Simulation summary

With r2SCAN, we obtain for the (010) surface of LaDy5Al6O18 (space group Pmc21) a surface energy per unit area of 1.78 J m-2. Calculations on the antiperovskite Ba3SnO (110) surface (space group Pm-3m, #221) (terminated by half a plane of Ba, with BaSnO beneath) with r²SCAN+rVV10 yield a surface energy per unit area of 0.65 J m-2. With r2SCAN, we obtain for the C54 titanium disilicide (131) surface a surface energy per unit area of 1.82 J m-2. With r2SCAN, we obtain for the (10-12) surface of Li4MgHg (space group P-3m1) a surface energy per unit area of 0.64 J m-2.